{"formula": "ZrMo2SiC4", "sg": "P3m1", "case": "(11-20) surface, 8.5 Å film", "xc": "r²SCAN", "surface formation energy [J/m²]": 2.07}
{"formula": "MgHf2In3", "sg": "Cmmm", "xc": "r²SCAN", "Mg-site Vzz [×10²¹ V/m²]": 1.38, "magnesium electric field gradient (EFG) asymmetry parameter": 0.63, "magnitude of the Mg quadrupole coupling constant [MHz]": 6.66, "highest zero-field quadrupole resonance frequency of the Mg nuclei [MHz]": 1.87, "Hf-site Vzz [×10²¹ V/m²]": 9.91, "hafnium electric field gradient (EFG) asymmetry parameter": 0.29}
{"formula": "Ba5SrAg3", "sg": "C2/m", "xc": "r²SCAN", "nearest-neighbour bond length d(Sr–Ag) [angstrom]": 3.18, "nearest-neighbour bond length d(Ba–Ag) [angstrom]": 3.24}
{"formula": "CaPdAg4", "sg": "F-43m", "case": "under biaxial strain of +1% in the (111) plane, other dimensions fixed", "xc": "LDA", "D(E) averaged from about 0.2 eV below to about 0.2 eV above EF [states/eV per atom]": 0.276}